We ran r2SCAN+SOC on the V-Cr-Mn compound VCr3Mn4 (Pmmm, orthorhombic) and found that its magnetic anisotropy energy (MAE) is 0.0006 meV per magnetic atom and its spin magnetisation is 0.28 T.
We ran DFT-r2SCAN on Cu2TlAlS3Se (P1, triclinic) and found that its D_calc is 5.269 g cm⁻³, its mean NN distance is 2.335 Å, its unit-cell parameter a is 5.519 Å, its b lattice parameter is 5.521 Å, its c is 6.742 Å and its mean distance between the thallium site and the 4 closest atoms is 2.599 Å.
When holes in YScO2Se (P21/m) is calculated with HSE06+SOC, the maximum power factor divided by relaxation time at 300 K is 11 ×10¹⁰ W/(m K² s), the maximum power factor divided by relaxation time at 600 K is 24 ×10¹⁰ W/(m K² s) and the maximum power factor divided by relaxation time at 900 K is 36 ×10¹⁰ W/(m K² s).
We ran r2SCAN+rVV10 on the (01-14) surface of Mg2ScS3 (P-3m1) and found that its work function Φ is 2.6 eV.
We ran DFT-r2SCAN on EuCdB5O10 (P2_1/c, monoclinic) and found that its μ_0M_s is 0.43 T.
We ran r2SCAN+rVV10 on La4GeAsN (Cmcm, orthorhombic) and found that its germanium 4p occupation number per atom is 3.1, its centre of gravity of the occupied Ge 4p states with respect to the Fermi energy is -1.71 eV, its arsenic 4s occupation number per atom is 1.5, its centre of gravity of the occupied As 4s states with respect to the Fermi energy is -10.71 eV, its arsenic 4p occupation number per atom is 3.8 and its centre of gravity of the occupied As 4p states with respect to the Fermi energy is -2.80 eV.
When the lithium zirconium sulfide Li5Zr3S8 (R-3m, rhombohedral) is calculated with DFT-r2SCAN, the calculated bandgap energy is 0.0 eV.
We ran HSE06+SOC on CB electrons in Ba2Ca2P2S (I4/mmm, tetragonal) and found that its 900 K Seebeck coefficient when doped to 1e+18 carriers per cubic centimeter is -534 μV/K, its 900 K Seebeck coefficient when doped to 1e+19 carriers per cubic centimeter is -345 μV/K and its 900 K Seebeck coefficient when doped to 1e+20 carriers per cubic centimeter is -165 μV/K.
We ran r2SCAN+U on the zinc iron scandium oxide Zn4FeScO7 (P6_3/mmc, hexagonal) and found that its G is 55 GPa and its Young modulus is 148 GPa.
When a slab model of the (10-10) surface of Sr-Al compound SrAl (roughly 12 angstroms thick) is calculated with HISS+SOC, the D(E) averaged from about 0.2 eV below to about 0.2 eV above EF is 0.635 states/eV per atom.
We ran r2SCAN+rVV10 on C7H14Cl2N4O2Zn (P-1) and found that its ∂Eg/∂p is -73.2 meV/GPa, its calculated ∂Eg/∂(ln V) is 0.82 eV, its calculated slope of the minimum direct gap vs. ln(V/V0) is 0.87 eV and its B is 11.2 GPa.
We ran EAM (force field) on NiAuAl2 (P3m1) (remark: doubtful: it relaxed to a cell whose proportions differ from the given one's by over 8%) and found that its lowest optical phonon frequency at Γ (imaginary shown as negative) is 61.99 cm⁻¹.
When Sc3As2S (P-3m1, trigonal) is calculated with DFT-HSE06 (remark: without LO-TO splitting), the top zone-centre optical mode is 298 cm⁻¹.
We ran HSE06+SOC on CB electrons in indium tungsten oxide In2WO6 (P4_2/mnm, tetragonal) and found that its 900 K Seebeck coefficient when doped to 1e+18 carriers per cubic centimeter is -595 μV/K, its 900 K Seebeck coefficient when doped to 1e+19 carriers per cubic centimeter is -398 μV/K, its 900 K Seebeck coefficient when doped to 1e+20 carriers per cubic centimeter is -210 μV/K and its 900 K Seebeck coefficient when doped to 1e+21 carriers per cubic centimeter is -76 μV/K.
We ran r2SCAN+rVV10 on Ba2LaPt (Amm2) and found that its net magnetization is 0.0 μB per atom.
We ran DFT-r2SCAN on the Y-Mg-Ni compound Y11Mg9Ni4 (Cmmm, orthorhombic) and found that its μ_0M_s is 0.022 T and its spin polarisation P(EF) is 2 %.
We ran DFT-r2SCAN on Nb3MnC (Cmcm) and found that its G is 101 GPa and its Young modulus is 251 GPa.
We ran DFT-r2SCAN on InAl3Ga3P4Sb3 (Cm, monoclinic) (+3% biaxial strain in (001), no Poisson relaxation) and found that its lowest optical phonon frequency at Γ (imaginary shown as negative) is 44.82 cm⁻¹.
We ran DFT-HSE06 on H_i–V_Te in zincblende ZnTe (remark: the host may rearrange around v_Te–H_i(-1); v_Te–H_i can rearrange into a lower defect; v_Te can rearrange into a lower defect) and found that its Eb (n-type limit, EF = Ec, positive means attraction) is 1.49 eV.
When RhO(OH) (Pmn2_1, orthorhombic) is calculated with DFT-r2SCAN, the per-axis rms displacement of Rh atoms from equilibrium at 0 K is 0.028 Å, the per-axis rms displacement of O atoms from equilibrium at 0 K is 0.048 Å and the per-axis rms displacement of H atoms from equilibrium at 0 K is 0.112 Å.
When the Mn-Ga compound Mn3Ga4 (Immm, orthorhombic) is calculated with DFT-r2SCAN, the D_calc is 7.019 g cm⁻³, the mean NN distance is 2.554 Å, the unit-cell parameter a is 2.853 Å, the b lattice parameter is 4.156 Å, the c is 17.70 Å and the mean distance between the Mn site and its first-shell neighbors is 2.752 Å.
When Cu2ZnGeTe4 (I-4) (-1.5% biaxial strain in the (001) plane) is calculated with MACE-MPA-0 (machine-learned potential), the volume is 28 Å³/atom.
When CsAg2Br2F (P2_1/m, monoclinic) is calculated with r2SCAN+rVV10 shifted to the HSE06 gap, the direct optical absorption onset E_onset at 1 μm⁻¹ is 3.49 eV, the calculated absorption onset relative to the band gap is 0.76 eV, the direct optical absorption onset E_onset at 10 μm⁻¹ is 4.50 eV, the 589 nm absorption coefficient due to k-conserving transitions is 0.00 per μm and the photovoltaic efficiency limit of a 0.5 μm film from direct optical transitions is 1.7 %.
When La2Co4Ge3Sb (P4mm) is calculated with DFT-r2SCAN, the partial DOS of Sb 5p states at EF per eV and Sb atom is 0.20.
When SrPd3Al5 (Cmcm) is calculated with DFT-r2SCAN, the G is 38.8 GPa, the Young modulus is 102 GPa, the Poisson ratio is 0.32, the D_calc is 5.31 g cm⁻³, the B is 94.5 GPa and the elastic anisotropy index Aᵁ is 0.85.
We ran PET-OMat-S (machine-learned potential) on HfNb2C2N (P3m1, trigonal) and found that its lowest optical phonon frequency at Γ (imaginary shown as negative) is 99.72 cm⁻¹.
When the lead rhodium plutonium oxide PbRhPuO6 (P-31c, trigonal) is calculated with DFT-r2SCAN, the electron effective mass is 7.10 m_e.
When the Sr-Pd-Ag compound Sr3Pd2Ag3 (Cmcm, orthorhombic) is calculated with DFT-r2SCAN, the first-neighbor distance r(Pd–Ag) is 2.72 Å and the first-neighbor distance r(Sr–Ag) is 3.21 Å.
We ran DFT-r2SCAN on TiV3Ge2C2 (P3m1, trigonal) and found that its logarithmic derivative of the magnetic moment with respect to volume is 7.37 and its B is 187 GPa.
We ran r2SCAN+SOC on the strontium cobalt zinc phosphide SrCoZnP (P4/nmm, tetragonal) and found that its anisotropy constant K is -0.19 MJ/m³, its magnetic anisotropy energy (MAE) is -0.092 meV per magnetic atom and its spin magnetisation is 0.07 T.
When the Ba-Pd-Zn-Sn compound Ba2Pd4ZnSn3 (P-4m2, tetragonal) is calculated with DFT-r2SCAN, the partial DOS of Ba 5d states at EF per eV and Ba atom is 0.60, the partial DOS of Pd 4d states at EF per eV and Pd atom is 0.25, the partial DOS of Zn 3d states at EF per eV and Zn atom is 0.007, the partial DOS of Sn 5s states at EF per eV and Sn atom is 0.041 and the partial DOS of Sn 5p states at EF per eV and Sn atom is 0.80.
We ran DFT (LDA) on ordered PbSi0.5Ge1.5 (Cm, monoclinic) and found that its volume is 26 Å³/atom.